First-principles data

DFT (PBE) gives WC-type ZrTe (+1.2% strain applied along the [0001] axis) a mean Fermi velocity of 2.643 10⁵ m/s, an energy relative to the unstrained cell of 1.144 meV/atom and a uniaxial stress, positive in tension of 1.398 GPa.

DFT (r2SCAN) predicts that AuCu3-type LaPd₃ (-3.6% (001) biaxial strain, out-of-plane dimension fixed) has a mean Fermi velocity of 8.141 10⁵ m/s, a Drude plasma energy (mean over directions) of 4.784 eV, a Drude plasma energy (in the basal plane) of 4.751 eV, a Drude plasma energy (along c) of 4.848 eV, a resistivity times mean free path, ρλ (mean over directions) of 18.35 10⁻¹⁶ Ω m² and a resistivity times mean free path, ρλ (in the basal plane) of 18.61 10⁻¹⁶ Ω m².

DFT (PBEsol) gives L12 ScGa₃ (-2.25% (111) biaxial strain, out-of-plane dimension fixed) (remark: doubtful) a mean Fermi velocity of 6.096 10⁵ m/s.

PBE+SOC gives ordered In₀.₅Ga₀.₅P [No. 123] (remark: doubtful) a mean Fermi velocity of 6.533 10⁵ m/s.

DFT (PBE) predicts that B2 ZrRu [Pm-3m] (+3% biaxial strain in the (001) plane, other dimensions held) (remark: doubtful) has a mean Fermi velocity of 5.256 10⁵ m/s.

DFT (PBEsol) gives Ag a mean Fermi velocity of 14.12 10⁵ m/s, a Drude plasma energy (mean over directions) of 9.206 eV and a resistivity times mean free path, ρλ (mean over directions) of 8.345 10⁻¹⁶ Ω m². Experiment gives it a plasma energy of 9.01 eV.

BLYP gives In₂NSb [No. 160] (remark: doubtful) a mean Fermi velocity of 4.680 10⁵ m/s.

PBE+SOC gives the zirconium vanadium nitride ZrVN₂ [No. 187] (remark: doubtful) a mean Fermi velocity of 3.052 10⁵ m/s.

DFT (r2SCAN) predicts that B2 IrAl [Pm-3m] has a mean Fermi velocity of 4.228 10⁵ m/s, a Drude plasma energy (mean over directions) of 4.330 eV and a resistivity times mean free path, ρλ (mean over directions) of 24.37 10⁻¹⁶ Ω m².

DFT (r2SCAN) gives TaMoCN [P3m1] (remark: doubtful) a mean Fermi velocity of 3.605 10⁵ m/s.

MS2 gives the Nb-Ru-Ti compound NbRu₂Ti [No. 225] a mean Fermi velocity of 3.323 10⁵ m/s.

DFT (PBEsol) predicts that L12 Ni₃Si (uniaxial ε_[111] = +1.6%, ε⊥ = 0) has a mean Fermi velocity of 1.648 10⁵ m/s, a Drude plasma energy (mean over directions) of 1.807 eV, a Drude plasma energy (in the basal plane) of 1.816 eV, a Drude plasma energy (along c) of 1.788 eV, a resistivity times mean free path, ρλ (mean over directions) of 24.88 10⁻¹⁶ Ω m² and a resistivity times mean free path, ρλ (in the basal plane) of 24.48 10⁻¹⁶ Ω m².